Simulation summary

[PBEsol] ordered SnHf0.5Ti0.5O3 (I4mm, #107): volume of the conventional unit cell = 264.0 Å³, number of atoms in the cell = 20
[LDA] HfAg2In (Fm-3m, #225): conventional cell volume (Z = 4) = 287.0 Å³
[PBEsol+SOC] TaPd (P4/nmm, #129): unit cell volume (4 atoms) = 64.39 Å³, volume per atom = 16.10 Å³
[LDA] ordered Hf0.5Ti0.5Si (Cmmm, #65): conventional cell volume (8 atoms) = 121.9 Å³, volume per atom = 15.24 Å³